ferroelectric LiTaO<sub>3</sub> (No. 161) | DFT (r2SCAN) | net spin moment 0.00 μB/atom
Br2 P2 S3 Se1 Zn8 (No. 1) | hybrid DFT (HSE06) | net spin moment 0.00 μB/atom
Ti-Zn compound Ti<sub>6</sub>Zn<sub>7</sub> (No. 166) | DFT (r2SCAN) | net spin moment 0.00 μB/atom
Co3Pt2Fe3 (R-3m) | DFT (r2SCAN) | net spin moment 1.99 μB/atom
BaPt<sub>4</sub>P<sub>6</sub> (barium platinum phosphide) (No. 148) | DFT (r2SCAN) | net spin moment 0.00 μB/atom
Fe<sub>2</sub>Sb (iron antimonide) (No. 129) | r²SCAN+rVV10 | net spin moment 1.80 μB/atom
Rb<sub>2</sub>SrMnF<sub>6</sub> (rubidium strontium manganese fluoride) (No. 225) | r²SCAN+U | net spin moment 0.50 μB/atom
NiMnFeS<sub>3</sub> (nickel manganese iron sulfide) (No. 11) | r²SCAN+rVV10 | net spin moment 0.00 μB/atom
Sc-Co-Al compound Sc<sub>2</sub>Co<sub>2</sub>Al (No. 71) | DFT (r2SCAN) | net spin moment 0.00 μB/atom
CoSnGe (cobalt tin germanide) (No. 216) | DFT (r2SCAN) | net spin moment 0.00 μB/atom
ordered Cs<sub>1.5</sub>Rb<sub>0.5</sub>PbGe (No. 5) | r²SCAN+rVV10 | net spin moment 0.00 μB/atom
La1 O4 Y1 (No. 11) | r²SCAN+rVV10 | net spin moment 0.00 μB/atom